## HfMnAu6 [C2/m]
DFT (r2SCAN) results
field gradient Vzz (Hf): 6.33 ×10²¹ V/m²
field gradient's asymmetry (Hf): 0.56
quadrupole coupling size (Hf): 516 MHz
highest NQR line (Hf): 107 MHz
field gradient Vzz (Mn): 0.52 ×10²¹ V/m²
field gradient's asymmetry (Mn): 0.11

## Au2PdMg4Li [R-3m]
DFT (r2SCAN) results
field gradient Vzz (Li): 0.01 ×10²¹ V/m²
field gradient's asymmetry (Pd): 0.00

## ZnCo3Hf2 [R-3m]
DFT (r2SCAN) results
field gradient Vzz (Hf): -1.75 ×10²¹ V/m²
field gradient's asymmetry (Hf): 0.00
quadrupole coupling size (Hf): 143 MHz
highest NQR line (Hf): 30.6 MHz
field gradient Vzz (Co): 2.82 ×10²¹ V/m²
field gradient's asymmetry (Co): 0.23

## Y3NS3 [P21/c]
DFT (r2SCAN) results
field gradient Vzz (N): 1.12 ×10²¹ V/m²
field gradient's asymmetry (N): 0.18
quadrupole coupling size (N): 0.554 MHz
highest NQR line (N): 0.441 MHz

## SnAu2CaSe4 [I222]
r2SCAN+rVV10 results
field gradient Vzz (Ca): -2.38 ×10²¹ V/m²
field gradient's asymmetry (Ca): 0.22
quadrupole coupling size (Ca): 2.35 MHz
highest NQR line (Ca): 0.501 MHz
field gradient Vzz (Sn): 3.75 ×10²¹ V/m²
field gradient's asymmetry (Sn): 0.56

## BaSiN2 [Cmce]
DFT (r2SCAN) results
field gradient Vzz (Ba): 15.6 ×10²¹ V/m²
field gradient's asymmetry (Ba): 0.65
quadrupole coupling size (Ba): 88.9 MHz
highest NQR line (Ba): 47.5 MHz
field gradient Vzz (Si): 1.75 ×10²¹ V/m²
field gradient's asymmetry (Si): 0.11

## CuSr3Ge2 [Pnma]
DFT (r2SCAN) results
field gradient Vzz (Cu): 7.88 ×10²¹ V/m²
field gradient's asymmetry (Cu): 0.05
quadrupole coupling size (Cu): 41.9 MHz
highest NQR line (Cu): 21.0 MHz

## Ag3Gd2CsSe5 [Cmcm]
r2SCAN+rVV10 results
field gradient Vzz (Cs): 6.05 ×10²¹ V/m²
field gradient's asymmetry (Cs): 0.13
quadrupole coupling size (Cs): 0.501 MHz
highest NQR line (Cs): 0.107 MHz
field gradient Vzz (Gd): -4.69 ×10²¹ V/m²
field gradient's asymmetry (Gd): 0.94